Simulation summary

Formula	Symmetry	System	Method	Work function [eV]
LuB2C2(001)	P4/mbm	outermost layer B2C2, subsurface Lu	r²SCAN	5.45